First-principles data

Compound	Space group	System	Theory	Remark	Result
Ba$_2$LaSbO$_6$	R$\bar{3}$, #148	barium-site vacancy (V$_{Ba}$)	hybrid DFT (HSE06)	-	transition level (2-/0) above E$_v$ 0.83 eV; transition level (2-/0) below E$_c$ 5.02 eV
La$_3$Mo$_4$O$_{16}$F	P$\bar{1}$, #2	magnesium-for-lanthanum substitution (Mg$_{La}$), site 2i at 0.22 0.72 0.38	hybrid DFT (HSE06)	further charges may be stable	acceptor level (-/0) above E$_v$ 1.03 eV; acceptor level (-/0) below E$_c$ 4.06 eV
ordered Hf$_{0.5}$Ti$_{0.5}$O$_2$	P2/c, #13	dysprosium-for-hafnium substitution (Dy$_{Hf}$)	r2SCAN with HSE06 band edges	4f levels left out	acceptor level (-/0) above E$_v$ 0.62 eV; acceptor level (-/0) below E$_c$ 4.21 eV
CdZnTe2	Cm	Zn vacancy, site 2a at 0.49 0 0.49	r2SCAN+rVV10 with HSE06 band edges	-	transition level (0/2+) above E$_v$ 0.07 eV; transition level (0/2+) below E$_c$ 1.76 eV; acceptor level (-/0) above E$_v$ 0.21 eV; acceptor level (-/0) below E$_c$ 1.63 eV; double acceptor level (2-/-) above E$_v$ 0.47 eV; double acceptor level (2-/-) below E$_c$ 1.37 eV
B1 PbSe	-	selenium-site vacancy (V$_{Se}$)	DD-RSH-CAM	further charges may be stable	double donor level (+/2+) above E$_v$ 0.53 eV; double donor level (+/2+) below E$_c$ 0.00 eV; donor level (0/+) above E$_v$ 0.53 eV; donor level (0/+) below E$_c$ 0.00 eV
Ca$_3$In$_2$Si$_3$O$_{12}$ garnet	-	nitrogen-for-oxygen substitution (N$_{O}$)	DD-RSH-CAM	further charges may be stable	double donor level (+/2+) above E$_v$ 2.76 eV; double donor level (+/2+) below E$_c$ 4.77 eV; donor level (0/+) above E$_v$ 3.25 eV; donor level (0/+) below E$_c$ 4.28 eV
IrPTe	Pbca, #61	tellurium-site vacancy (V$_{Te}$)	r2SCAN with HSE06 band edges	further charges may be stable	donor level (0/+) above E$_v$ 0.86 eV; donor level (0/+) below E$_c$ 0.67 eV; acceptor level (-/0) above E$_v$ 1.02 eV; acceptor level (-/0) below E$_c$ 0.51 eV; double acceptor level (2-/-) above E$_v$ 1.53 eV; double acceptor level (2-/-) below E$_c$ 0.00 eV
Bi$_3$GaS$_6$	Cmc2$_1$, #36	magnesium-for-gallium substitution (Mg$_{Ga}$)	r2SCAN+rVV10 with HSE06 band edges	-	transition level (-/+) above E$_v$ 0.87 eV; transition level (-/+) below E$_c$ 1.27 eV
Na$_4$CdU$_3$N$_8$	R$\bar{3}$m, #166	carbon-for-nitrogen substitution (C$_{N}$), site 6c at 0 0 0.23	DD-RSH-CAM	-	triple donor level (2+/3+) above E$_v$ 0.90 eV; triple donor level (2+/3+) below E$_c$ 1.88 eV
baddeleyite (ZrO$_2$)	-	sodium-for-zirconium substitution (Na$_{Zr}$)	r2SCAN with HSE06 band edges	-	transition level (3-/-) above E$_v$ 1.50 eV; transition level (3-/-) below E$_c$ 3.71 eV
M-terbium tantalate	-	point defect V_O, on the 8f position with (x, y, z) = (0.24, 0.47, 0.21)	hybrid DFT (HSE06)	4f levels left out	double donor level (+/2+) above E$_v$ 3.50 eV; double donor level (+/2+) below E$_c$ 2.20 eV; donor level (0/+) above E$_v$ 3.85 eV; donor level (0/+) below E$_c$ 1.86 eV; acceptor level (-/0) above E$_v$ 5.18 eV; acceptor level (-/0) below E$_c$ 0.53 eV
BaSr$_2$GaO$_4$F	I4/mcm, #140	vanadium-for-gallium substitution	r2SCAN with HSE06 band edges	further charges may be stable	double donor level (+/2+) above E$_v$ 2.76 eV; double donor level (+/2+) below E$_c$ 2.97 eV; donor level (0/+) above E$_v$ 3.75 eV; donor level (0/+) below E$_c$ 1.98 eV; acceptor level (-/0) above E$_v$ 5.03 eV; acceptor level (-/0) below E$_c$ 0.70 eV